PbLa<sub>6</sub>Mg [P1] by PET-OMat-S (machine-learned potential) → unit cell volume (8 atoms) 272.9 Å³, volume per atom 34.11 Å³
Sn<sub>3</sub>Sr<sub>2</sub>BaO<sub>9</sub> [P-3m1] by MACE-MPA-0 (machine-learned potential) → conventional cell volume 212.1 Å³, number of formula units Z 1
ScSr<sub>2</sub>AsO<sub>6</sub> [Fm-3m] by DFT-HSE06 → unit cell volume (40 atoms) 473.6 Å³, volume per atom 11.84 Å³
lanthanum silver oxysulfide (LaAgOS) [P4/nmm] by DFT-PBEsol → unit cell volume (Z = 2) 144.1 Å³
PbMgSe2 [P3m1] by PET-OMAD-S (machine-learned potential) → cell volume V (Z = 1) 126.8 Å³, volume per atom 31.71 Å³
GaLaOS<sub>2</sub> [Pca2<sub>1</sub>] by SevenNet-l3i5 (machine-learned potential) → cell volume V (20 atoms) 411.9 Å³, volume per atom 20.60 Å³
V5Mo3 [Cmmm] by r²SCAN+SOC → cell volume V 225.5 Å³, number of atoms in the cell 16, volume per atom 14.09 Å³
Fe5CoP3 [Ama2] by DFT-r2SCAN → unit cell volume 392.0 Å³, number of formula units Z 4, volume per atom 10.89 Å³